{"compound": "hafnium(IV) oxide", "space_group": "P4/nbm", "method": "hybrid DFT (HSE06)", "formation energy from the elements [eV per atom]": -3.58, "lab value": "HfO2 (monoclinic, P21/c): formation enthalpy = -1113 kJ/mol (298 K)"}